Simulation summary

Task: estimate the PBEsol result for monoclinic Ba2SiTe4 (No. 11).
Answer: volume of the conventional unit cell 501.5 Å³ and number of formula units Z 2

Q: What does PET-OMat-S+D3(BJ) (machine-learned potential) give for rhombohedral S3SnZn (No. 148)?
A: The unit cell volume (hexagonal axes) is 628.9 Å³ and the number of formula units Z is 6.

Task: estimate the PBEsol result for monoclinic AlGaSTe2 (No. 9).
Answer: unit cell volume (Z = 4) 563.8 Å³ and volume per atom 28.19 Å³

Q: What does PBE give for tetragonal AgLi (No. 141)?
A: The cell volume (Z = 4) is 131.5 Å³ and the volume per atom is 16.44 Å³.

Q: What does r2SCAN give for tetragonal LaRu4Si4Y (No. 123)?
A: The unit cell volume is 172.2 Å³ and the number of formula units Z is 1.

Q: What does MACE-MPA-0 (machine-learned potential) give for Y2MnCoO6 (P-6m2) (remark: not the ground state)?
A: The unit-cell volume (Z = 1) is 129.0 Å³.

Q: What does HSE06+D3(BJ) give for monoclinic C20H28I2O4 (No. 14)?
A: The cell volume V is 1091 Å³ and the number of formula units Z is 2.

Q: What does HSE06 give for tetragonal PPd5Sc (No. 123)?
A: The unit cell volume is 107.0 Å³ and the number of atoms in the cell is 7.

Task: estimate the LDA result for GaS (P-6m2).
Answer: unit cell volume 165.8 Å³ and number of formula units Z 4

Task: estimate the LDA result for B2 rhodium aluminide (No. 221).
Answer: unit-cell volume (2 atoms) 25.85 Å³

Q: What does PBE give for DyBi2O4I (P4/mmm)?
A: The unit cell volume (8 atoms) is 152.3 Å³.

Task: estimate the PET-OMat-S (machine-learned potential) result for Li2ScVRh4 (R-3m).
Answer: unit-cell volume (hexagonal axes, 24 atoms) 332.8 Å³

Q: What does HISS give for Li3PS4 (I-42m)?
A: The unit cell volume (16 atoms) is 308.9 Å³ and the volume per atom is 19.31 Å³.

Q: What does PBEsol give for orthorhombic rhodium germanide?
A: The cell volume V is 118.6 Å³, the number of atoms in the cell is 8 and the volume per atom is 14.83 Å³.

Task: estimate the r2SCAN result for orthorhombic La2Ni2ScTh (No. 25).
Answer: cell volume V (Z = 1) 159.7 Å³ and volume per atom 26.61 Å³

Task: estimate the rev-vdW-DF2 result for monoclinic Ge2Se3Sn2Te (No. 6).
Answer: unit cell volume 214.2 Å³ and number of atoms in the cell 8